DFT results

[DFT (PBEsol)] hexagonal close-packed Zn: unit-cell volume = 28.13 Å³, number of atoms in the cell = 2
[DFT (r2SCAN)] tetragonal HfSi [I4₁/amd, tetragonal]: unit-cell volume (16 atoms) = 270.1 Å³
[DFT (PBEsol)] L11 NiCu: conventional cell volume (hexagonal axes) = 64.63 Å³, number of formula units Z = 3
[SCAN] cubic PtBiS [P2₁3, cubic]: cell volume V (Z = 4) = 251.5 Å³
[DFT (r2SCAN)] Zr2Ga [P63/mmc]: volume of the unit cell (Z = 2) = 119.9 Å³, volume per atom = 19.98 Å³
[DFT (r2SCAN)] rhombohedral In₂Ta₄O₁₁ [R-3c, rhombohedral]: volume of the unit cell (hexagonal axes) = 1286 Å³, number of formula units Z = 6
[PET-OMAD-S+D3(BJ) (machine-learned potential)] triclinic C₅H₄N₂O₃Se₂ [P-1, triclinic]: volume of the unit cell = 351.1 Å³, number of formula units Z = 2
[hybrid DFT (HSE06)] monoclinic AlGa₂Si₃P₃ [Cm, monoclinic]: unit cell volume (36 atoms) = 733.1 Å³
[PET-MAD-S 1.6 (machine-learned potential)] Ta8AlGaGe2 [P422]: conventional cell volume = 200.6 Å³, number of formula units Z = 1
[vdW-DF3-opt1] rhombohedral BaZrO₃ [R-3, rhombohedral]: volume of the conventional unit cell (hexagonal axes) = 483.7 Å³, number of atoms in the cell = 30
[DFT (r2SCAN)] tetragonal Rb₂HfBr₆ [I4/m, tetragonal]: cell volume V (18 atoms) = 621.9 Å³
[PET-OMat-S (machine-learned potential)] hexagonal Sr₇Mg [P-6m2, hexagonal]: volume of the unit cell = 400.0 Å³, number of formula units Z = 1
[MACE-MPA-0 (machine-learned potential)] monoclinic SrS₄ [P2/m, monoclinic] (remark: doubtful): cell volume = 129.9 Å³, number of atoms in the cell = 5
[DFT (PBEsol)] rhombohedral TiCu₃Ni₂ [R3m, rhombohedral]: unit-cell volume (hexagonal axes) = 213.7 Å³, number of formula units Z = 3
[hybrid DFT (HSE06)] tetragonal Nb₂MoRu₄Cu [P4/mmm, tetragonal]: cell volume (Z = 1) = 116.1 Å³, volume per atom = 14.51 Å³
[SevenNet-l3i5+D3(BJ) (machine-learned potential)] LiZnPO4 [I-4]: unit cell volume (14 atoms) = 167.3 Å³
[DFT (r2SCAN)] Pt2HfGe2 [I4/mmm]: volume of the unit cell = 173.3 Å³, number of atoms in the cell = 10
[DFT (r2SCAN)] monoclinic Ca₂Zn(BO₃)₂ [C2/m, monoclinic]: unit cell volume (22 atoms) = 229.5 Å³, volume per atom = 10.43 Å³
[DFT (PBE)] cubic YGa₃N₄ [Pm-3m, cubic]: unit cell volume = 91.70 Å³, number of formula units Z = 1, volume per atom = 11.46 Å³
[SevenNet-0 (machine-learned potential)] rhombohedral KLiNb₂Se₆ [R3, rhombohedral]: unit cell volume (hexagonal axes) = 869.2 Å³, number of formula units Z = 3
[PET-OMat-S (machine-learned potential)] ZrTiMn4 [F-43m]: unit cell volume = 324.6 Å³, number of atoms in the cell = 24
[r2SCAN+rVV10] orthorhombic WNi₃P₅ [Pmn2₁, orthorhombic]: unit-cell volume = 488.2 Å³, number of formula units Z = 4, volume per atom = 13.56 Å³
[rVV10] trigonal TiMoS₃Te [P3m1, trigonal]: volume of the unit cell = 124.8 Å³, number of formula units Z = 1
[DFT (r2SCAN)] gamma-Au₅Zn₈ [I-43m, cubic]: unit cell volume = 805.5 Å³, number of atoms in the cell = 52